crystal, symmetry, system, functional, remark, result
wurtzite GaN, P63mc, Ca on Ga's site next to a vacancy of Ga, HSE, Ca_Ga–v_Ga(+1) can rearrange into a lower defect; the host may rearrange around Ca_Ga–v_Ga(+1); the host may rearrange around Ca_Ga–v_Ga(0); Ca_Ga–v_Ga can rearrange into a lower defect, transition level above valence band (+1/0) 0.92 eV; transition level below conduction band (+1/0) 2.28 eV
Tb2Ti2O5S2, I4/mmm, "O vacancy, site 8g at 0 0.5 0.1", r2SCAN with HSE06 band edges, further charges may be stable; 4f levels left out, transition level above valence band (+2/0) 1.50 eV; transition level below conduction band (+2/0) 0.39 eV
orthorhombic W3Y2O12, -, substitutional magnesium impurity at the yttrium site (Mg_Y), r2SCAN with HSE06 band edges, further charges may be stable, transition level above valence band (0/-1) 1.66 eV; transition level below conduction band (0/-1) 4.50 eV
monoclinic HfO2, P21/c, Sc on Hf's site next to Sn on Hf's site, r²SCAN, -, transition level above valence band (-1/-3) 3.96 eV
Sr3Al2P4, C2/c, "C on P's site, site 8f at 0.16 0.08 0.58", r2SCAN with HSE06 band edges, -, transition level above valence band (0/-1) 0.58 eV; transition level below conduction band (0/-1) 1.40 eV
BiYO3, Pnma, "substitutional nitrogen impurity at the oxygen site (N_O), Wyckoff position 8d at (0.18, 0.57, 0.66)", r2SCAN with HSE06 band edges, -, transition level above valence band (+3/+2) 0.34 eV; transition level below conduction band (+3/+2) 3.60 eV; transition level above valence band (0/-1) 0.80 eV; transition level below conduction band (0/-1) 3.14 eV
wurtzite AlN, -, substitutional yttrium impurity at the aluminum site (Y_Al), r2SCAN with HSE06 band edges, -, transition level above valence band (+1/0) 0.48 eV; transition level below conduction band (+1/0) 5.11 eV
GaZnAsS, R3m, hydrogen at an interstitial site (H_i), HSE, -, transition level above valence band (+1/-1) 1.23 eV; transition level below conduction band (+1/-1) 0.69 eV
Li2Rb2SiO4, P-1, substitutional cerium impurity at the lithium site (Ce_Li), DD-RSH-CAM, -, transition level above valence band (0/-1) 7.75 eV; transition level below conduction band (0/-1) 0.49 eV
HgCdS2, Pmn21, Li on Cd's site, r2SCAN+rVV10 with HSE06 band edges, -, transition level above valence band (+1/-1) 0.26 eV; transition level below conduction band (+1/-1) 0.98 eV
alpha-La2S3, -, "substitutional calcium impurity at the lanthanum site (Ca_La), Wyckoff position 4c at (0.14, 0.25, 0.2)", r2SCAN+rVV10 with HSE06 band edges, further charges may be stable, transition level above valence band (+1/-1) 0.37 eV; transition level below conduction band (+1/-1) 1.36 eV
α-SrSiO3, C2/c, "substitutional nitrogen impurity at the oxygen site (N_O), Wyckoff site 8f, x = 0.11, y = 0.31, z = 0.75", r2SCAN with HSE06 band edges, further charges may be stable, transition level above valence band (0/-1) 2.47 eV; transition level below conduction band (0/-1) 3.95 eV